{"formula": "Im-3m Nb(100) on Fm-3m LuS(100)", "xc": "r2SCAN+rVV10", "work of separation [J m⁻²]": 2.06, "shortest interatomic distance across the interface [Å]": 2.52, "contact potential Vc [eV]": 1.19}
{"formula": "film of Al (100) [Fm3̄m] on PdP₂O₆ (210) [Pmna]", "xc": "r2SCAN+rVV10", "remark": "this method failed a lab check: work of separation", "work of separation [J m⁻²]": 2.34}
{"formula": "film of ZnPtF₆ (011̄2) [R3̄] on Ca₃BN₃ (110) [P4/mmm]", "xc": "r2SCAN+rVV10", "work of separation [J m⁻²]": 1.43, "shortest interatomic distance across the interface [Å]": 2.22}
{"formula": "film of RuAl (110) [Pm3̄m] on Nb₂GaC (0001) [P6₃/mmc], coincidence cell 2", "xc": "r2SCAN+rVV10", "work of separation [J m⁻²]": 5.23, "shortest interatomic distance across the interface [Å]": 2.55, "contact potential Vc [eV]": 0.106}